tetragonal LuZr2Pt2 (No. 136) by r²SCAN -> largest atomic moment 0.06 μB, magnetisation 0.02 T, size of the spin polarisation at Fermi level 3 %, lead of parallel spins over the best other order 0.0 meV per magnetic atom
tetragonal BaMn2N2 (No. 139) by r²SCAN -> largest atomic moment 3.28 μB, magnetisation 0.00 T, lead of parallel spins over the best other order -670 meV per magnetic atom
hexagonal Ra2FeRuO6 (No. 186) by r2SCAN+U -> largest atomic moment 3.87 μB, magnetisation 0.16 T, lead of parallel spins over the best other order -87 meV per magnetic atom
monoclinic Ba2Au(PO4)2 (No. 12) by r²SCAN -> largest atomic moment 0.48 μB, magnetisation 0.00 T, lead of parallel spins over the best other order -44 meV per magnetic atom